Calculated properties

Formula, Symmetry, Case, Method, Remark, Result
Ti3Nb2B6, Cmmm, -, DFT-r2SCAN, -, "optical dielectric constant (real part, 633 nm) 6.7; optical dielectric constant (imaginary part, 633 nm) 18"
PdCu3N (copper palladium nitride), Pm-3m, -, DFT-r2SCAN, -, mean Pd Bader volume 17.4 Å^3; mean Cu Bader volume 10.3 Å^3; mean N Bader volume 8.5 Å^3
La3(TeO6)(BO3), P6_3, free holes, r²SCAN + spin-orbit coupling, "The holes are so heavy that they may hop rather than move in bands, which the calculation assumes", peak thermoelectric power factor per relaxation time at 300 K 3.8 ×10¹⁰ W/(m K² s); peak thermoelectric power factor per relaxation time at 600 K 5.9 ×10¹⁰ W/(m K² s); peak thermoelectric power factor per relaxation time at 900 K 6.4 ×10¹⁰ W/(m K² s)
LiVO3, R3c, (11-23) surface, r²SCAN+rVV10, -, surface energy per unit area 0.93 J/m²
MgWMo2Se6, P-1, -, r²SCAN+rVV10, -, V/N 20.4 Å³/atom
KAg2VBr6, P1, -, r²SCAN+U+rVV10, -, calculated Eg^dir 0.65 eV
Ag2PtF8, C2/m, -, DFT-r2SCAN, -, second-order elastic constant C46 -2.4 GPa
Na2CaPaF8, I-4m2, -, DFT-r2SCAN, -, E above hull 15 meV per atom; E_coh 5.28 eV atom⁻¹; theoretical density 4.73 g cm⁻³; formation energy E_f calculated with spin–orbit coupling (SOC) -3.792 eV atom⁻¹
Pd5AuZn6, Cmmm, -, DFT-r2SCAN, -, σ_abs/V for a small spherical nanoparticle in water at λ = 400–700 nm 27 μm²/μm³; σ_abs/V for a small spherical nanoparticle in water at λ = 700–1350 nm 4.3 μm²/μm³
CuAu9In2, P4/mmm, -, DFT-r2SCAN, -, E_form -0.08 eV atom⁻¹
LaV(PO4)2, C2, -, r²SCAN+U, -, principal EFG component Vzz at the La site -18.3 ×10²¹ V/m²; EFG asymmetry parameter η at the La site 0.12; abs(CQ) for La 91.1 MHz; highest ν_NQR(La) 19.5 MHz; principal EFG component Vzz at the V site 7.85 ×10²¹ V/m²; EFG asymmetry parameter η at the V site 0.46
FrNbBr6, C2/c, -, r²SCAN+rVV10, -, E above hull 0.0 meV per atom; theoretical density 4.98 g cm⁻³; formation energy E_f calculated with spin–orbit coupling (SOC) -1.314 eV atom⁻¹